Simulation summary

r2SCAN+U run on manganese tantalum molybdenum oxide (MnTaMoO6) [P42nm, No. 102] finished: hole mass (in the ab plane) = 1.1 m_e